Calculations on molybdenum nickel phosphide (Mo2Ni3P) (space group P6_3/mmc) with r²SCAN yield an energy above hull of 0.0 meV/atom, a cohesive energy of 5.09 eV/atom, a states at Fermi level of 0.49 per eV per atom, an unenhanced Sommerfeld coefficient of 6.90 mJ/(mol K²) and a density of 9.34 g/cm³. In experiments on Mo2Ni3P (P63/mmc), the density is 9.15 g/cm³ (MgZn2 type, X-ray density, X-ray diffraction).
Calculations on the Li-La-In compound Li2La3In4 (space group C2/m) with r²SCAN yield an energy above hull of 3 meV/atom, a cohesive energy of 3.30 eV/atom, a states at Fermi level of 0.23 per eV per atom, an unenhanced Sommerfeld coefficient of 4.77 mJ/(mol K²) and a density of 5.99 g/cm³.
With r2SCAN+rVV10, we obtain for the Ca-Zn-Bi compound Ca2Zn3Bi4 (space group Cmce) an energy above hull of 90 meV/atom, a cohesive energy of 2.55 eV/atom, a states at Fermi level of 0.33 per eV per atom, an unenhanced Sommerfeld coefficient of 6.93 mJ/(mol K²), a density of 7.92 g/cm³ and a formation energy with spin-orbit coupling of -0.350 eV/atom.
With r²SCAN, we obtain for the Lu-Pt compound LuPt (space group Pnma) an energy above hull of 0.0 meV/atom, a cohesive energy of 6.39 eV/atom, a states at Fermi level of 0.52 per eV per atom, an unenhanced Sommerfeld coefficient of 2.44 mJ/(mol K²), a density of 14.85 g/cm³ and a formation energy with spin-orbit coupling of -1.351 eV/atom. In the lab, LuPt (Pnma) shows a formation enthalpy of -236.8 kJ/mol (298 K, high temperature calorimetry).
Calculations on the Y-Cu-Ga compound Y2Cu2Ga3 (space group C2/m) with r²SCAN yield an energy above hull of 75 meV/atom, a cohesive energy of 4.02 eV/atom, a states at Fermi level of 0.39 per eV per atom, an unenhanced Sommerfeld coefficient of 6.51 mJ/(mol K²) and a density of 6.73 g/cm³.
Calculations on Zr6RuN4 (space group Cmcm) with r²SCAN yield an energy above hull of 35 meV/atom, a cohesive energy of 6.95 eV/atom, a states at Fermi level of 0.39 per eV per atom, an unenhanced Sommerfeld coefficient of 10.2 mJ/(mol K²) and a density of 7.47 g/cm³.
With r²SCAN, we obtain for the Y-Rh-Ga compound Y4RhGa (space group C2/c) an energy above hull of 68 meV/atom, a cohesive energy of 4.67 eV/atom, a states at Fermi level of 0.64 per eV per atom, an unenhanced Sommerfeld coefficient of 9.12 mJ/(mol K²) and a density of 5.54 g/cm³.
Calculations on Rh2SiAs (space group Pmc21) with r²SCAN yield an energy above hull of 44 meV/atom, a cohesive energy of 5.31 eV/atom, a states at Fermi level of 0.15 per eV per atom, an unenhanced Sommerfeld coefficient of 1.44 mJ/(mol K²) and a density of 8.71 g/cm³.
With r2SCAN+rVV10, we obtain for rubidium silver chloride (Rb3Ag4Cl9) (space group R-3m) an energy above hull of 29 meV/atom, a cohesive energy of 2.97 eV/atom, a states at Fermi level of 0.24 per eV per atom, an unenhanced Sommerfeld coefficient of 9.1 mJ/(mol K²) and a density of 3.99 g/cm³.
With r²SCAN, we obtain for the Y-Mg-Zn-In compound YMgZnIn (space group F-43m) an energy above hull of 87 meV/atom, a cohesive energy of 2.79 eV/atom, a states at Fermi level of 0.25 per eV per atom, an unenhanced Sommerfeld coefficient of 2.32 mJ/(mol K²) and a density of 5.52 g/cm³.
Calculations on Au2SbTe2 (space group P-3m1) with r2SCAN+rVV10 yield an energy above hull of 109 meV/atom, a cohesive energy of 3.08 eV/atom, a states at Fermi level of 0.55 per eV per atom, an unenhanced Sommerfeld coefficient of 6.45 mJ/(mol K²), a density of 10.07 g/cm³ and a formation energy with spin-orbit coupling of -0.005 eV/atom.
Calculations on Co2BaAsP (space group I4mm) with r²SCAN yield an energy above hull of 49 meV/atom, a cohesive energy of 4.29 eV/atom, a states at Fermi level of 0.50 per eV per atom, an unenhanced Sommerfeld coefficient of 5.90 mJ/(mol K²) and a density of 6.40 g/cm³.
Calculations on GeP3 (germanium triphosphide) (space group Pmm2) with r²SCAN yield an energy above hull of 132 meV/atom, a cohesive energy of 3.39 eV/atom, a states at Fermi level of 0.29 per eV per atom, an unenhanced Sommerfeld coefficient of 2.76 mJ/(mol K²) and a density of 4.00 g/cm³.
Calculations on barium bismuth selenide (Ba6BiSe4) (space group Cmcm) with r2SCAN+rVV10 yield an energy above hull of 32 meV/atom, a cohesive energy of 4.42 eV/atom, a states at Fermi level of 0.12 per eV per atom, an unenhanced Sommerfeld coefficient of 3.0 mJ/(mol K²), a density of 5.17 g/cm³ and a formation energy with spin-orbit coupling of -1.987 eV/atom.
Calculations on the Ta-V-Pt compound TaVPt2 (space group Cmmm) with r²SCAN yield an energy above hull of 28 meV/atom, a cohesive energy of 6.66 eV/atom, a states at Fermi level of 0.52 per eV per atom, an unenhanced Sommerfeld coefficient of 4.92 mJ/(mol K²), a density of 16.82 g/cm³ and a formation energy with spin-orbit coupling of -0.657 eV/atom.
Calculations on sodium palladium silicide (Na2Pd3Si) (space group R-3m) with r²SCAN yield an energy above hull of 0.0 meV/atom, a cohesive energy of 3.63 eV/atom, a states at Fermi level of 0.38 per eV per atom, an unenhanced Sommerfeld coefficient of 5.34 mJ/(mol K²) and a density of 6.49 g/cm³.